Calculated properties

When KMg2Cd2Sb3 [R-3m, rhombohedral] is calculated with r2SCAN, the mass per unit volume is 4.580 g/cc, the mean nearest-neighbour distance is 2.920 angstrom, the a-axis length is 4.735 angstrom, the cell parameter along the c axis is 37.97 angstrom and the first-shell ⟨d⟩ at the Sb site is 2.937 angstrom.

We ran r2SCAN+rVV10 on non-crystalline Si0.66Ca0.34O1.087N0.382 (remark: a learned potential made the glass) and found that its dens. is 2.83 g/cc.

We ran r2SCAN+rVV10 on GeSi2Se6 [C2/c, monoclinic] and found that its mass per unit volume is 4.16 g/cc, its formation energy with respect to competing phases is 1 meV per atom and its cohesive energy (E_coh) is 3.76 eV atom⁻¹.

When MnPdGe [P-62m] is calculated with r2SCAN, the mass per unit volume is 8.42 g/cc.